Calculated properties

Formula & Space group & Case & Method & Remark & Result & measured \\
\hline
Cs3Al2Sb3 & P2_1/m, no. 11 & point defect Mg_Al & r2SCAN+rVV10 with HSE06 band edges & further charges may be stable & unpaired-electron count n_unp at a net charge of 0 1; unpaired-electron count n_unp at a net charge of -1 0.00 & - \\
Zn2AlAsSe2 & Imm2, no. 44 & - & G0W0 with spin-orbit coupling & - & calculated electronic band gap 2.7 eV & - \\
cubic hafnium(IV) nitride & - & conduction-band electrons & HSE06 + spin-orbit coupling & - & Seebeck coefficient (1e+18 cm⁻³ doping, 600 K) -523 μV K⁻¹; Seebeck coefficient (1e+19 cm⁻³ doping, 600 K) -326 μV K⁻¹; Seebeck coefficient (1e+20 cm⁻³ doping, 600 K) -146 μV K⁻¹; Seebeck coefficient (1e+21 cm⁻³ doping, 600 K) -42 μV K⁻¹ & - \\
SrYGa3O7 & Cmm2, no. 35 & - & r2SCAN meta-GGA & - & electron effective mass m* 0.40 m_e & - \\
ScNiCu2 & I4/mmm, no. 139 & - & r2SCAN meta-GGA & - & bulk resistivity times mean free path along the axis where the product is largest 17.2 ×10⁻¹⁶ Ω m² & - \\
chalcopyrite BeGeN2 & - & conduction-band electrons & HSE06 + spin-orbit coupling & - & Seebeck coefficient (1e+18 cm⁻³ doping, 900 K) -603 μV K⁻¹; Seebeck coefficient (1e+19 cm⁻³ doping, 900 K) -406 μV K⁻¹; Seebeck coefficient (1e+20 cm⁻³ doping, 900 K) -217 μV K⁻¹; Seebeck coefficient (1e+21 cm⁻³ doping, 900 K) -75 μV K⁻¹ & - \\
cesium lead bromide & P4/mbm, no. 127 & -2% uniaxial strain along [100] & TASK & - & calculated Eg^dir 3.169 eV & - \\
beta-magnesium arsenide & - & - & r2SCAN meta-GGA & - & rms vibrational amplitude of magnesium along a single axis at T = 298 K 0.117 angstrom; rms vibrational amplitude of arsenic along a single axis at T = 298 K 0.095 angstrom & - \\
LiSiB6 & Cmce & - & r2SCAN meta-GGA & - & max. phonon frequency 991 cm^-1; average phonon frequency 610 cm^-1; TD derived from the average phonon frequency 1170 K; widest phononic band gap 0 cm^-1; ZPE 113.4 meV atom⁻¹; heat capacity per unit mass at constant volume and 298 K 1.05 kJ/(kg K) & - \\
Ba2InSn2 & C2/m & - & r2SCAN meta-GGA & - & elastic constant C11 46.1 GPa; elastic constant C12 23.5 GPa; elastic constant C13 13.8 GPa; elastic constant C22 58.2 GPa; elastic constant C23 18.6 GPa; elastic constant C33 71.6 GPa & - \\
LaPd2In3 & P6/mmm, no. 191 & - & r2SCAN meta-GGA & - & elastic constant C11 136 GPa; elastic constant C12 57.0 GPa; elastic constant C13 74.7 GPa; elastic constant C33 166 GPa; elastic constant C44 47.4 GPa & - \\
Ba3OSe2 & C2/c, no. 15 & - & r2SCAN+rVV10 & - & average partial charge on barium by Bader partitioning 1.45 e; average partial charge on oxygen by Bader partitioning -1.45 e; average partial charge on selenium by Bader partitioning -1.45 e & - \\
amorphous Ge5Se95 & - & - & r2SCAN+rVV10 & a learned potential made the glass; this method failed its lab check; its conductivities tend to be low & Allen-Feldman thermal conductivity at 300 K 0.132 W/(m·K); thermal diffusivity α at 300 K 0.104 mm²/s & - \\
C54 TiGe2 & Fddd & +0.5% biaxial strain in the (010) plane & r2SCAN+SOC & - & calculated electronic band gap 0.0 eV & unstrained TiGe2 (Fddd): band gap = 0 eV (metallic, no gap) \\
In4Sn3O12 & P1, no. 1 & - & r2SCAN meta-GGA & - & bulk modulus B 183 GPa & - \\
Ba2VS4(10-1) & P2_1/m, no. 11 & outermost layer Ba, subsurface S, from the bulk band edges & HSE06 hybrid DFT & - & surface ionization potential (IP) 3.9 eV & - \\
Ca2Co3Ga9 & C2/c, no. 15 & - & r2SCAN meta-GGA & - & Vzz(Ca) -0.23 ×10²¹ V/m²; asymmetry parameter η of the Ca EFG tensor 0.78; magnitude of CQ(Ca) 0.223 MHz; Ca NQR frequency ν_NQR (highest line) 0.045 MHz & - \\
L12 ScRh3 & - & - & r2SCAN meta-GGA & - & minimum optical phonon frequency ω_min at the Γ point (imaginary modes negative) 152.3 cm^-1 & - \\
Mg5CdO6 & C2/m, no. 12 & point defect Li_Cd & DD-RSH-CAM & further charges may be stable & (+1/0) CTL above the VBM 0.92 eV; (+1/0) CTL below the CBM 5.32 eV; (0/-1) CTL above the VBM 1.29 eV; (0/-1) CTL below the CBM 4.95 eV & - \\
Zr5CuBi3 & P63/mcm & - & r2SCAN meta-GGA & - & unscreened free-carrier plasma energy ħω_p 2.82 eV; smallest principal value of unscreened ħω_p 2.11 eV; lowest-energy plasmon 16.92 eV; absorptance averaged over the solar spectrum in the opaque limit 47 %; visible light transmittance of a 10 nm film 26 %; hyperbolic window width 0.00 eV & - \\
scheelite-type strontium tungstate & - & conduction-band electrons & r2SCAN + spin-orbit coupling & - & Seebeck coefficient (1e+18 cm⁻³ doping, 600 K) -780 μV K⁻¹; Seebeck coefficient (1e+19 cm⁻³ doping, 600 K) -582 μV K⁻¹; Seebeck coefficient (1e+20 cm⁻³ doping, 600 K) -385 μV K⁻¹; Seebeck coefficient (1e+21 cm⁻³ doping, 600 K) -198 μV K⁻¹ & - \\
Y2MoO3(SeO3)3 & P-1 & interstitial H, in the growth that favours it most & r2SCAN with HSE06 band edges & - & midgap formation energy 0.69 eV & - \\
Mn2Fe3V(PO4)6 & R3, no. 146 & - & r2SCAN+U & - & band gap pressure coefficient -41.5 meV/GPa; calculated band-gap deformation potential dE_g/d ln V 5.59 eV; calculated direct band gap deformation potential ∂Eg,dir/∂ln V 5.70 eV; d(log moment)/d(log volume) 0.08; bulk modulus under hydrostatic loading 135 GPa & - \\
amorphous 57.8Ta2O5-14.7Bi2O3-27.6SiO2 (mol%) & - & - & r2SCAN+rVV10 & a learned potential made the glass & 300 K min. thermal conductivity (Cahill-Pohl) 0.72 W/(m·K); Cahill-Pohl minimum thermal conductivity at high temperature 0.77 W/(m·K); longitudinal wave velocity 3.83 km/s; shear wave velocity 2.16 km/s & - \\